DFT results

According to r2SCAN with HSE06 band edges, Zr substituting for Sc in thortveitite-type Sc$_{2}$Si$_{2}$O$_{7}$ (remark: further charges may be stable) has an emission linewidth at 300 K for hole capture by the 0 charge state of 0.67 eV. At the r2SCAN with HSE06 band edges level, a missing Sr atom in SrLaInO$_{4}$ in Pca2$_{1}$, No. 29 shows a PL band width W(300 K) for electron capture by the -1 state of 0.67 eV. According to r2SCAN with HSE06 band edges, F substituting for O in Ba$_{2}$ScSbO$_{6}$ in Fm$\bar{3}$m, No. 225 has an emission linewidth at 300 K for hole capture by the -1 charge state of 0.75 eV. According to r2SCAN with HSE06 band edges, a missing Nb atom in Li$_{3}$NbO$_{4}$ in P2/c, No. 13 (remark: further charges may be stable) has an emission linewidth at 300 K for hole capture by the -4 charge state of 0.79 eV. At the r2SCAN with HSE06 band edges level, Mn substituting for Sc in AgScS$_{2}$ in P$\bar{3}$m1, No. 164 shows a PL band width W(300 K) for electron capture by the 0 state of 0.37 eV. According to r2SCAN with HSE06 band edges, N substituting for O in ordered Sn$_{0.5}$Ge$_{0.5}$O$_{2}$ in I4$_{1}$md, No. 109 (Wyckoff position 8b at (0, 0.19, 0.73)) has an emission linewidth at 300 K for hole capture by the -1 charge state of 0.65 eV. At the r2SCAN with HSE06 band edges level, a missing O atom in Y$_{3}$ScO$_{6}$ in Ia$\bar{3}$, No. 206 shows an emission linewidth at 300 K for hole capture by the +1 charge state of 0.59 eV. According to r2SCAN+rVV10 with HSE06 band edges, K vacancy in KNaTe in Pnma (remark: further charges may be stable) has a PL band width W(300 K) for electron capture by the 0 state of 0.37 eV. At the r2SCAN with HSE06 band edges level, an Au interstitial in Ba$_{4}$AgAuO$_{6}$ in Cmcm, No. 63 (remark: further charges may be stable) shows an emission linewidth at 300 K for hole capture by the 0 charge state of 0.60 eV. According to r2SCAN with HSE06 band edges, Cr substituting for Y in Y(SeO$_{3}$)F in P2$_{1}$/m, No. 11 has an emission linewidth at 300 K for hole capture by the -1 charge state of 0.73 eV. At the r2SCAN with HSE06 band edges level, Mo substituting for vanadium in CuMgVO$_{4}$ in Cmcm, No. 63 (remark: further charges may be stable) shows an emission linewidth at 300 K for hole capture by the 0 charge state of 0.48 eV. According to r2SCAN with HSE06 band edges, interstitial P in zircon-type HfSiO$_{4}$ (remark: further charges may be stable) has an emission linewidth at 300 K for hole capture by the -1 charge state of 0.72 eV. According to r2SCAN with HSE06 band edges, As substituting for Ga in β-Ga$_{2}$O$_{3}$ (Wyckoff site 4i, x = 0.34, y = 0, z = 0.19) (remark: further charges may be stable) has an emission linewidth at 300 K for hole capture by the 0 charge state of 0.68 eV. According to r2SCAN with HSE06 band edges, F substituting for O in La$_{4}$Zr$_{3}$O$_{12}$ in P1, No. 1 (Wyckoff site 1a, x = 0.66, y = 0.49, z = 0.18) has an emission linewidth at 300 K for hole capture by the 0 charge state of 0.59 eV. At the r2SCAN with HSE06 band edges level, F substituting for O in orthorhombic LaLuO$_{3}$ (direct coordinates 0.45 0.25 0.62, Wyckoff symbol 4c) (remark: further charges may be stable) shows an emission linewidth at 300 K for hole capture by the -1 charge state of 0.62 eV. According to r2SCAN with HSE06 band edges, C substituting for O in CaCo$_{2}$O$_{4}$ in Pnma, No. 62 (direct coordinates 0.3 0.25 0.85, Wyckoff symbol 4c) (remark: further charges may be stable) has an emission linewidth at 300 K for hole capture by the -1 charge state of 0.42 eV.